Within r2SCAN, CeRh$_3$ in Pm$\bar{3}$m, cubic is found to have a conventional cell volume of 65.64 Å³ and a number of formula units Z of 1.
Within PBEsol, FeAg3C6N6 in P-31m is found to have a cell volume (Z = 1) of 282.1 Å³ and a volume per atom of 17.63 Å³.
Within PBEsol, La$_4$AlGa$_3$O$_{12}$ in P$\bar{1}$, triclinic is found to have a volume of the conventional unit cell of 229.8 Å³ and a number of formula units Z of 1.
Within SCAN, La2ZrS5 in Pnma is found to have a unit cell volume of 708.2 Å³ and a number of atoms in the cell of 32.
Within r2SCAN+rVV10, SnSi$_7$ in P3m1, trigonal is found to have a volume of the unit cell of 173.1 Å³ and a number of formula units Z of 1.
Ge$_4$Te$_3$S in R3m, rhombohedral was studied in HSE06, where its volume of the conventional unit cell (hexagonal axes) equals 643.0 Å³ and its number of formula units Z equals 3.
Within r2SCAN, La2ScGa2 in Immm is found to have a unit cell volume of 271.9 Å³ and a number of atoms in the cell of 10.
Within MS2, CuAu-ordered GaAlN$_2$ in P$\bar{4}$m2, tetragonal is found to have a unit-cell volume of 43.18 Å³, a number of atoms in the cell of 4 and a volume per atom of 10.80 Å³.
Within r2SCAN, Ba$_2$Ag$_2$Zn$_{15}$ in R$\bar{3}$m, rhombohedral is found to have a cell volume (hexagonal axes) of 1014 Å³ and a number of atoms in the cell of 57.
WTeO$_6$ in P4cc, tetragonal was studied in PET-OMAD-S (machine-learned potential), where its volume of the unit cell (16 atoms) equals 217.3 Å³.
Within r2SCAN+U, Rb$_2$BaFeO$_4$ in I$\bar{4}$, tetragonal is found to have a cell volume of 315.0 Å³ and a number of atoms in the cell of 16.
Within r2SCAN, YRh$_3$B$_2$ in P6/mmm, hexagonal is found to have a volume of the unit cell of 78.48 Å³, a number of formula units Z of 1 and a volume per atom of 13.08 Å³.
K$_2$Zn$_6$O$_7$ in C2/m, monoclinic was studied in r2SCAN, where its conventional cell volume (30 atoms) equals 420.6 Å³ and its volume per atom equals 14.02 Å³.
Na$_2$CaBe$_2$F$_8$ in R$\bar{3}$m, rhombohedral was studied in PET-MAD-S 1.6 (machine-learned potential), where its volume of the unit cell (hexagonal axes) equals 424.3 Å³, its number of atoms in the cell equals 39 and its volume per atom equals 10.88 Å³.
Within r2SCAN+rVV10, LiAl(SO$_3$)$_2$·10H$_2$O in P1, triclinic is found to have a unit-cell volume (40 atoms) of 309.6 Å³ and a volume per atom of 7.740 Å³.
Within PET-OMAD-S (machine-learned potential), Cs$_4$MgCdSn$_2$ in Cm, monoclinic is found to have a cell volume of 2120 Å³ and a number of formula units Z of 6.